Computed values

monoclinic In2GeSiO7 (Cm, monoclinic) by SevenNet-l3i5 (machine-learned potential) (remark: without LO-TO splitting) → ω_max(Γ) 1031 cm⁻¹
tetragonal RhCuAl2 (P4/mmm, tetragonal) by PBEsol (remark: without LO-TO splitting) → ω_max(Γ) 372 cm⁻¹
hexagonal TiNb2N3 (P-6m2, hexagonal) by r2SCAN (remark: without LO-TO splitting) → ω_max(Γ) 624 cm⁻¹
orthorhombic sodium tetrafluoroaluminate (Cmcm, orthorhombic) by r2SCAN (remark: without LO-TO splitting) → ω_max(Γ) 695 cm⁻¹